formula  symmetry  method  result  lab value
ZnMnIn2F6  Fm-3m  r2SCAN+U  energy above the convex hull 62 meV/atom; density 5.28 g/cm³  -
TlHgPuCl6  P-31c  r2SCAN+U  energy above the convex hull 54 meV/atom; density 4.83 g/cm³  -
Na5AlO4  Pmmn  r2SCAN  energy above the convex hull 7 meV/atom; cohesive energy of the solid 4.01 eV atom⁻¹; density 2.52 g/cm³  -
HfOsBe4  F-43m  r2SCAN  energy above the convex hull 0.0 meV/atom; cohesive energy of the solid 5.47 eV atom⁻¹; density 10.31 g/cm³; formation energy per atom including spin-orbit coupling -0.525 eV atom⁻¹  -
RbInH2  Cmcm  r2SCAN  energy above the convex hull 0.0 meV/atom; cohesive energy of the solid 2.19 eV atom⁻¹; density 3.53 g/cm³  -
C30H25BBr3N6Tl  R3  r2SCAN+rVV10  energy above the convex hull 272 meV/atom; cohesive energy of the solid 5.04 eV atom⁻¹; density 2.10 g/cm³; formation energy per atom including spin-orbit coupling -0.011 eV atom⁻¹  -
Cu2CmO4  I41/a  r2SCAN+U  energy above the convex hull 0.0 meV/atom; density 9.07 g/cm³; total magnetization 0.00 μB per formula unit; formation energy per atom including spin-orbit coupling -1.809 eV atom⁻¹  -
MoO3  R3c  r2SCAN  energy above the convex hull 14 meV/atom; cohesive energy of the solid 5.59 eV atom⁻¹; density 4.44 g/cm³  MoO3 (molybdite, orthorhombic, Pnma): density = 4.692 g/cm³ (294 K); MoO3 (rhombic, Pnma): cohesive energy = 5.5367 eV per atom (0 K)
Na3U2PuN6  C2/m  r2SCAN  energy above the convex hull 0.0 meV/atom; cohesive energy of the solid 5.04 eV atom⁻¹; density 8.07 g/cm³; formation energy per atom including spin-orbit coupling -1.244 eV atom⁻¹  -
TlAuBr2Cl2  C2/c  r2SCAN+rVV10  energy above the convex hull 0.0 meV/atom; cohesive energy of the solid 2.61 eV atom⁻¹; density 6.11 g/cm³; formation energy per atom including spin-orbit coupling -0.621 eV atom⁻¹  -
Cs3InBr6  P42/m  r2SCAN+rVV10  energy above the convex hull 0.0 meV/atom; cohesive energy of the solid 3.09 eV atom⁻¹; density 4.52 g/cm³  -
K2NiF4-type Ca2GeO4  I4/mmm  r2SCAN  energy above the convex hull 99 meV/atom; cohesive energy of the solid 5.48 eV atom⁻¹; density 4.42 g/cm³  density = 4.42 g/cm³ (K2NiF4 type, 298 K, X-ray density, X-ray powder diffraction)
RbVO2(HPO4)  Pbca  r2SCAN  energy above the convex hull 0.0 meV/atom; cohesive energy of the solid 5.12 eV atom⁻¹; density 3.16 g/cm³  -
Fe6O5F7  C2  r2SCAN+U  energy above the convex hull 34 meV/atom; density 4.51 g/cm³  -
RuO4  P-43n  r2SCAN+rVV10  energy above the convex hull 88 meV/atom; cohesive energy of the solid 4.30 eV atom⁻¹; density 3.82 g/cm³  RuO4 (orthorhombic): density = 3.29 g/cm³ (294 K)
InAs  P42/mnm  r2SCAN+rVV10  energy above the convex hull 78 meV/atom; cohesive energy of the solid 3.14 eV atom⁻¹; density 5.31 g/cm³  InAs (F-43m): cohesive energy = 3.1 eV per atom (298 K), density = 5.67 g/cm³